Calculated properties

Q: What does r²SCAN give for ZrAgZn14 (Amm2, #38)?
A: The unscreened Drude plasma frequency ħω_p is 4.74 eV, the smallest principal value of unscreened ħω_p is 4.22 eV, the lowest plasmon frequency is 12.88 eV, the quasi-static Q_LSPR (−ε_1/ε_2) at 633 nm is 0.39, the solar absorptance of an opaque sample is 27 % and the visible light transmittance of a 10 nm film is 12 %.

Q: What does r2SCAN+rVV10 give for RbNa2SbCl6 (R3)?
A: The theoretical smallest valence-to-conduction band separation at the same k-point is 3.95 eV and the theoretical band gap with SOC is 3.69 eV.

Task: estimate the r²SCAN result for Na2TeO4 (I4/mmm, #139).
Answer: average electron effective mass 0.51 mₑ

Task: estimate the r²SCAN result for Rh5PtGa6 (Immm, #71).
Answer: ε_2 at 0.5 eV excluding the intraband (Drude) term 20, ε_2 at 0.75 eV excluding the intraband (Drude) term 12, ε_2 at 1 eV excluding the intraband (Drude) term 12, ε_2 at 1.25 eV excluding the intraband (Drude) term 14, ε_2 at 1.5 eV excluding the intraband (Drude) term 14 and ε_2 at 2 eV excluding the intraband (Drude) term 12

Task: estimate the r2SCAN+rVV10 result for RbGaCl4 (Pnma, #62).
Answer: mean Rb Bader volume 29.4 Å^3, mean Ga Bader volume 10.7 Å^3 and mean Cl Bader volume 34.1 Å^3

Q: What does r²SCAN give for CaFeOSe (Pnma, #62)?
A: The m_h* along b is 14 mₑ.

Q: What does r²SCAN give for Fe2Pd6Zn (Fmmm, #69) (remark: metallic, and in good metals electrons carry most of the heat)?
A: The B/G ratio is 3.50, the longitudinal sound velocity v_L is 4.72 km/s, the sound velocity v_T (shear mode) is 2.15 km/s, the average elastic wave velocity v_m is 2.42 km/s, the Debye temperature is 297 K and the minimum lattice thermal conductivity κ_min is 0.85 W/mK.

Q: What does r2SCAN+SOC give for p-type carriers in α-SrSi2 (remark: The undoped crystal's own electrons and holes change the coefficient by 10 μV/K or more up to 10²⁰ per cm³ at 300 K, up to 10²⁰ at 600 K and up to 10²⁰ at 900 K, and the second set's often at heavier doping and lower temperature too. Those values hang on the overlap, and on giving electrons and holes the same relaxation time. r2SCAN can close a real gap. HSE06 gives these bands a gap of 0.05 eV)?
A: The 600 K Seebeck coefficient when doped to 1e+18 carriers per cubic centimeter is 62 uV/K, the 600 K Seebeck coefficient when doped to 1e+19 carriers per cubic centimeter is 64 uV/K, the 600 K Seebeck coefficient when doped to 1e+20 carriers per cubic centimeter is 78 uV/K and the 600 K Seebeck coefficient when doped to 1e+21 carriers per cubic centimeter is 52 uV/K.